Simulation summary

Zr<sub>2</sub>CoRu (space group P4/mmm) / r2SCAN / real part ε<sub>1</sub> of the complex permittivity for 633 nm light: 8.0 / dielectric loss factor ε″ at 633 nm wavelength: 18
YScPdPt (space group F-43m) / r2SCAN / real part ε<sub>1</sub> of the complex permittivity for 633 nm light: -5.3 / dielectric loss factor ε″ at 633 nm wavelength: 9.5
TaCoIr<sub>2</sub> (space group P4/mmm) / r2SCAN / real part ε<sub>1</sub> of the complex permittivity for 633 nm light: 16 / dielectric loss factor ε″ at 633 nm wavelength: 28
TiPdSb (space group F-43m) / r2SCAN / real part ε<sub>1</sub> of the complex permittivity for 633 nm light: 17 / dielectric loss factor ε″ at 633 nm wavelength: 14
Ta<sub>2</sub>Ru<sub>3</sub>In (space group P4/mmm) / r2SCAN / real part ε<sub>1</sub> of the complex permittivity for 633 nm light: 17 / dielectric loss factor ε″ at 633 nm wavelength: 23
La<sub>2</sub>PTe (space group R3m) / r²SCAN+rVV10 / real part ε<sub>1</sub> of the complex permittivity for 633 nm light: 7.7 / dielectric loss factor ε″ at 633 nm wavelength: 3.7
ScNiRuGa (space group F-43m) / r2SCAN / real part ε<sub>1</sub> of the complex permittivity for 633 nm light: 0.41 / dielectric loss factor ε″ at 633 nm wavelength: 15
LaRuSn (space group C2/m) / r2SCAN / real part ε<sub>1</sub> of the complex permittivity for 633 nm light: 4.6 / dielectric loss factor ε″ at 633 nm wavelength: 22
Sc<sub>2</sub>Pd<sub>3</sub>Cu<sub>4</sub> (space group C2/m) / r2SCAN / real part ε<sub>1</sub> of the complex permittivity for 633 nm light: 4.9 / dielectric loss factor ε″ at 633 nm wavelength: 17
Sc<sub>4</sub>Ru<sub>2</sub>PdGa (space group R-3m) / r2SCAN / real part ε<sub>1</sub> of the complex permittivity for 633 nm light: 1.6 / dielectric loss factor ε″ at 633 nm wavelength: 11
Sr<sub>2</sub>Pd<sub>4</sub>AuSb<sub>3</sub> (space group P-4m2) / r2SCAN / real part ε<sub>1</sub> of the complex permittivity for 633 nm light: -5.6 / dielectric loss factor ε″ at 633 nm wavelength: 13
YZr<sub>2</sub>Ru (space group Immm) / r2SCAN / real part ε<sub>1</sub> of the complex permittivity for 633 nm light: 2.2 / dielectric loss factor ε″ at 633 nm wavelength: 22
Mg<sub>8</sub>Sb (space group I4/mmm) / r2SCAN / real part ε<sub>1</sub> of the complex permittivity for 633 nm light: -24 / dielectric loss factor ε″ at 633 nm wavelength: 13
TaVNiIr (space group Pmmm) / r2SCAN / real part ε<sub>1</sub> of the complex permittivity for 633 nm light: 1.3 / dielectric loss factor ε″ at 633 nm wavelength: 31
PbSnSe<sub>2</sub> (space group P4/mmm) / r²SCAN+rVV10 / real part ε<sub>1</sub> of the complex permittivity for 633 nm light: 26 / dielectric loss factor ε″ at 633 nm wavelength: 24
ZrTiSbP (space group P-6m2) / r2SCAN / real part ε<sub>1</sub> of the complex permittivity for 633 nm light: 5.8 / dielectric loss factor ε″ at 633 nm wavelength: 17